Computed values

1. CaGe4O9 [C2], N substitutional on O, site 2a at 0 0.23 0, in the growth that favours it most: r²SCAN with HSE06 band edges formation energy with Fermi level at valence band top (charge +2) 0.11 eV, formation energy with Fermi level at valence band top (charge 0) 2.80 eV, formation energy with Fermi level at valence band top (charge -1) 5.31 eV
2. wolframite-type InVO4 [P2/c], F on O's site, site 4g at 0.29 0.4 0.04, in the growth that favours it most: r²SCAN with HSE06 band edges (remark: further charges may be stable) formation energy with Fermi level at valence band top (charge +1) -2.26 eV
3. NaCaSiO3(OH) [P21], Ca on Na's site, in the growth that favours it most: r²SCAN with HSE06 band edges formation energy with Fermi level at valence band top (charge +1) -2.21 eV
4. Ag2Al2TeS3 [C2], F on S's site, site 4c at 0.25 0.29 0.7, in the growth that favours it most: r²SCAN with HSE06 band edges formation energy with Fermi level at valence band top (charge +1) 0.00 eV, formation energy with Fermi level at valence band top (charge -1) 3.88 eV